| Crystal | Symmetry | Functional | Remark | Result |
|---|---|---|---|---|
| Ba2PI | R-3m | PBEsol | doubtful | orientationally averaged electronic relative permittivity ε_r,∞ 6.144; direction-averaged n(0) 2.479 |
| Bi4S3 | No. 160 | r2SCAN+rVV10 | - | net spin moment 0.00 μ_B/atom |